Simulation summary

Crystal	Symmetry	Method	Result
ZrReSi	P-62m	r²SCAN	unscreened plasma energy of free electrons 2.27 eV; least unscreened plasma energy over polarisations 1.75 eV; lowest plasmon 20.90 eV; sunlight absorbed by an opaque piece 50 %; daylight through a 10 nm film 15 %; width of hyperbolic range 0.00 eV
LaOsGeSi	P2_1/m	r²SCAN	unscreened plasma energy of free electrons 3.29 eV; least unscreened plasma energy over polarisations 2.68 eV; lowest plasmon 16.02 eV; sunlight absorbed by an opaque piece 53 %; daylight through a 10 nm film 30 %; width of hyperbolic range 0.00 eV
Ti2GaN	R3m	r²SCAN	unscreened plasma energy of free electrons 3.78 eV; least unscreened plasma energy over polarisations 2.76 eV; lowest plasmon 15.53 eV; sunlight absorbed by an opaque piece 46 %; daylight through a 10 nm film 24 %; width of hyperbolic range 0.00 eV
Pt6Zn8Al	R-3	r²SCAN	unscreened plasma energy of free electrons 5.85 eV; least unscreened plasma energy over polarisations 5.72 eV; lowest plasmon 13.56 eV; plasmonic quality −ε1/ε2 at 633 nm 0.95; sunlight absorbed by an opaque piece 28 %; daylight through a 10 nm film 35 %
TiCoPt6	P4/mmm	r²SCAN	unscreened plasma energy of free electrons 4.60 eV; least unscreened plasma energy over polarisations 4.51 eV; sunlight absorbed by an opaque piece 35 %; daylight through a 10 nm film 9 %; width of hyperbolic range 0.00 eV; mean interband ε2 from 800 to 2500 nm 42
YZn11Ge	C2/m	r²SCAN	unscreened plasma energy of free electrons 5.48 eV; least unscreened plasma energy over polarisations 4.82 eV; lowest plasmon 12.93 eV; plasmonic quality −ε1/ε2 at 633 nm 0.28; sunlight absorbed by an opaque piece 28 %; daylight through a 10 nm film 10 %
Mg3Rh2Cd3	P-62m	r²SCAN	unscreened plasma energy of free electrons 5.63 eV; least unscreened plasma energy over polarisations 4.37 eV; lowest plasmon 9.24 eV; plasmonic quality −ε1/ε2 at 633 nm 0.59; sunlight absorbed by an opaque piece 32 %; daylight through a 10 nm film 29 %
LaAl4	I4/mmm	r²SCAN	unscreened plasma energy of free electrons 5.05 eV; least unscreened plasma energy over polarisations 4.85 eV; lowest plasmon 13.38 eV; plasmonic quality −ε1/ε2 at 633 nm 0.12; sunlight absorbed by an opaque piece 35 %; daylight through a 10 nm film 18 %
MgIn12Sn3	P4/mmm	r²SCAN	unscreened plasma energy of free electrons 7.60 eV; least unscreened plasma energy over polarisations 6.89 eV; lowest plasmon 11.52 eV; plasmonic quality −ε1/ε2 at 633 nm 2.2; sunlight absorbed by an opaque piece 11 %; daylight through a 10 nm film 13 %
V4SiC2	Cmcm	r²SCAN	unscreened plasma energy of free electrons 2.62 eV; least unscreened plasma energy over polarisations 2.52 eV; lowest plasmon 22.71 eV; plasmonic quality −ε1/ε2 at 633 nm 0.04; sunlight absorbed by an opaque piece 42 %; daylight through a 10 nm film 24 %
Sc2Ru5GeSi2	P4/mbm	r²SCAN	unscreened plasma energy of free electrons 3.45 eV; least unscreened plasma energy over polarisations 2.68 eV; lowest plasmon 8.94 eV; sunlight absorbed by an opaque piece 53 %; daylight through a 10 nm film 27 %; width of hyperbolic range 0.00 eV
SrZnGa	Imm2	r²SCAN	unscreened plasma energy of free electrons 3.38 eV; least unscreened plasma energy over polarisations 3.01 eV; lowest plasmon 11.61 eV; sunlight absorbed by an opaque piece 43 %; daylight through a 10 nm film 21 %; width of hyperbolic range 0.00 eV
YGeS	I4/mmm	r²SCAN	unscreened plasma energy of free electrons 5.51 eV; least unscreened plasma energy over polarisations 1.15 eV; lowest plasmon 17.51 eV; plasmonic quality −ε1/ε2 at 633 nm 0.53; sunlight absorbed by an opaque piece 46 %
YAgGe2	P2_1/m	r²SCAN	unscreened plasma energy of free electrons 2.78 eV; least unscreened plasma energy over polarisations 2.61 eV; lowest plasmon 14.42 eV; sunlight absorbed by an opaque piece 43 %; daylight through a 10 nm film 18 %; width of hyperbolic range 0.00 eV
BaAg6In12	R-3m	r²SCAN	unscreened plasma energy of free electrons 4.90 eV; least unscreened plasma energy over polarisations 4.11 eV; lowest plasmon 10.05 eV; plasmonic quality −ε1/ε2 at 633 nm 1.7; sunlight absorbed by an opaque piece 18 %; daylight through a 10 nm film 21 %
TiNbFe2	P4/mmm	r²SCAN	unscreened plasma energy of free electrons 5.33 eV; least unscreened plasma energy over polarisations 5.26 eV; lowest plasmon 15.56 eV; sunlight absorbed by an opaque piece 42 %; daylight through a 10 nm film 21 %; width of hyperbolic range 0.00 eV